First-principles data

monoclinic Li₃Ce₂US₆ [C2/m]
functional: r2SCAN meta-GGA
theoretical bandgap energy: 0.36 eV

trigonal BaCa₂MgSi₂O₈ [P3̄]
functional: HSE06 hybrid DFT
unit-cell edge length a: 5.437 Å
c-axis length: 6.812 Å
crystallographic density Dx: 4.055 g/cm^3
average nearest-neighbor distance ⟨dNN⟩: 1.832 Å
average distance between Si and its 4 nearest neighbours: 1.633 Å
lab value: a = 5.427, c = 6.795 Å (powder, X-ray and neutron Rietveld)

trigonal BiFePtO₆ [P3̄1c]
functional: r²SCAN+U
avg. on-site spring constant k of Bi: 260 N/m
avg. on-site spring constant k of Fe: 237 N/m
avg. on-site spring constant k of Pt: 667 N/m
avg. on-site spring constant k of O: 191 N/m

(201̄) alpha-cobalt(II) metavanadate surface [C2/m], terminated by O over V
functional: r²SCAN+U
γ_surf: 0.83 J/m^2

double perovskite Sr₂LuRuO₆
functional: r2SCAN meta-GGA
root mean square displacement (RMSD) of Ru along the crystallographic a axis at 298 K: 0.052 Å
√⟨u_b²⟩ of Ru at 298 K: 0.052 Å
r.m.s. amplitude of thermal vibration of Ru along the c-axis at T = 298 K: 0.053 Å
root mean square displacement (RMSD) of O along the crystallographic a axis at 298 K: 0.086 Å
√⟨u_b²⟩ of O at 298 K: 0.090 Å
r.m.s. amplitude of thermal vibration of O along the c-axis at T = 298 K: 0.088 Å

cubic Mg₇ZnGe₄ [P4̄3m]
functional: HSE06 hybrid DFT
remark: without LO-TO splitting
maximum zone-center phonon frequency (no LO-TO splitting): 332 cm-1

rhombohedral RbBrCl₂ [R3̄m], in the unit cell of CsBrCl₂
functional: DFT-LDA
theoretical bandgap energy: 2.15 eV

tetragonal VCoAl₅ [P4/mmm]
functional: r2SCAN meta-GGA
interband imaginary permittivity ε″ at 3 eV: 18
interband imaginary permittivity ε″ at 5 eV: 14

orthorhombic MnSn₂TaO₈ [Cmmm]
functional: r²SCAN+U
crystallographic density Dx: 7.19 g/cm^3

ilmenite lithium metaniobate, uniaxially strained by +1.5% along [11̄00]
functional: G0W0+BSE
binding energy E_bind of the lowest momentum-direct exciton: 0.977 eV
lowest dipole-allowed exciton energy: 5.391 eV
real part of the complex refractive index at 589 nm with excitonic effects: 2.104
lab value: unstrained LiNbO3 (R3c): refractive index 2.15 (at 1300 nm)

monoclinic Ba₂SnTe₂S₂ [P2₁/m], at a temperature of 600 K
functional: r²SCAN+rVV10
κL along a: 0.39 W m-1 K-1
lattice thermal conductivity along [010]: 0.42 W m-1 K-1
c-axis lattice thermal conductivity: 0.44 W m-1 K-1

Ca3Mo2O7 [Cc]
functional: r²SCAN+U
shear modulus G: 68 GPa
modulus of elasticity in tension: 177 GPa